Computed values

Within revPBE+D3, GaZrPd2 (Fm-3m, no. 225) is found to have a unit cell volume of 255.2 Å³ and a number of formula units Z of 4. Within DFT-r2SCAN, Ti3PtN (Imma) is found to have a cell volume (Z = 4) of 272.6 Å³. Within DFT-PBE, NbZrHfN3 (P3m1, no. 156) is found to have a conventional cell volume (Z = 1) of 69.40 Å³ and a volume per atom of 11.57 Å³. Within DFT-HSE06, Li2MgSiTe4 (I-42m, no. 121) is found to have a unit-cell volume (Z = 2) of 483.0 Å³ and a volume per atom of 30.19 Å³. BiIn2NiPd (P3m1, no. 156) was studied in DFT-r2SCAN, where its conventional cell volume equals 103.3 Å³ and its number of formula units Z equals 1. Within SCAN, Sn2InAg9 (P2, no. 3) is found to have a conventional cell volume (12 atoms) of 221.9 Å³ and a volume per atom of 18.49 Å³. Within DFT-PBE, Hf2BiKO6 (Pmn2_1, no. 31) is found to have a unit cell volume of 287.6 Å³, a number of atoms in the cell of 20 and a volume per atom of 14.38 Å³. Cs2CeCl6 (Fm-3m) was studied in optB88-vdW, where its unit cell volume (Z = 4) equals 1169 Å³. Within revPBE, PbTl4Te3 (I4/mcm, no. 140) is found to have a cell volume V of 1145 Å³, a number of atoms in the cell of 32 and a volume per atom of 35.77 Å³. PuLa3Rb3O8 (R-3m, no. 166) was studied in r2SCAN+U, where its unit-cell volume (hexagonal axes, Z = 3) equals 929.2 Å³. Ta2C (Fd-3m) was studied in DFT-r2SCAN, where its unit cell volume (Z = 16) equals 665.2 Å³ and its volume per atom equals 13.86 Å³. LiGeSbTe3 (R3m, no. 160) was studied in r2SCAN+rVV10, where its volume of the conventional unit cell (hexagonal axes) equals 528.3 Å³ and its number of formula units Z equals 3. BiGaCsH (P3m1, no. 156) was studied in DFT-r2SCAN, where its unit cell volume (Z = 1) equals 120.4 Å³. Nb2Mn4O13 (C2/m, no. 12) was studied in DFT-r2SCAN, where its cell volume equals 453.7 Å³ and its number of formula units Z equals 2. Within r2SCAN+rVV10, Ca4SbBr5 (Cmmm, no. 65) is found to have a conventional cell volume (Z = 2) of 646.8 Å³. InCu2Ga3O6 (C2/m) was studied in DFT (LDA), where its volume of the conventional unit cell (24 atoms) equals 273.7 Å³. Within r2SCAN+rVV10, PbTh3Si4O16 (P-4m2) is found to have a conventional cell volume (Z = 1) of 313.4 Å³. Within HSEsol, Zn16Mg15BaTe32 (F222, no. 22) is found to have a unit cell volume of 7931 Å³ and a number of formula units Z of 4. Within DFT-r2SCAN, Ga11O15N (P1, no. 1) is found to have a unit cell volume (27 atoms) of 279.2 Å³. Within PET-OMat-S (machine-learned potential), NiPdPtCo (Pmmm, no. 47) is found to have a unit cell volume of 53.19 Å³ and a number of formula units Z of 1. Within DFT-PBE, ordered Sn0.5Ge0.5 (I-4m2, no. 119) is found to have a volume of the unit cell of 95.04 Å³ and a number of atoms in the cell of 4. Within DFT-PBE, rock-salt NaCl (Fm-3m) is found to have a unit-cell volume (Z = 4) of 185.3 Å³. MgGe2Se4 (R3m, no. 160) was studied in r2SCAN+rVV10, where its conventional cell volume (hexagonal axes) equals 488.5 Å³, its number of formula units Z equals 3 and its volume per atom equals 23.26 Å³. Within DFT-r2SCAN, Mg2Pb2SSe3 (P3m1) is found to have a unit cell volume of 249.0 Å³, a number of atoms in the cell of 8 and a volume per atom of 31.13 Å³. Pd7In (I4/mmm) was studied in DFT-r2SCAN, where its unit cell volume equals 246.7 Å³ and its number of formula units Z equals 2. Within HSE06+D3, HfP2O6F2 (P-3m1, no. 164) is found to have a unit cell volume of 152.8 Å³ and a number of formula units Z of 1. Within DFT-r2SCAN, Y8CN3 (R-3m, no. 166) is found to have a conventional cell volume (hexagonal axes, Z = 3) of 779.0 Å³. FePtGa2 (P4/mmm) was studied in DFT-PBEsol, where its unit-cell volume (4 atoms) equals 52.55 Å³. Within DFT-PBE, Zn3SSe2 (P3m1) is found to have a volume of the conventional unit cell of 134.6 Å³ and a number of formula units Z of 1. Within DFT-PBEsol, La2Sc2Sn2C (I4/mmm) is found to have a volume of the unit cell (14 atoms) of 345.1 Å³. RuNi2Ta (Cmcm, no. 63) was studied in DFT-r2SCAN, where its cell volume (16 atoms) equals 205.8 Å³ and its volume per atom equals 12.86 Å³. CrO2F2 (Fdd2) was studied in r2SCAN+rVV10, where its unit cell volume (40 atoms) equals 628.8 Å³.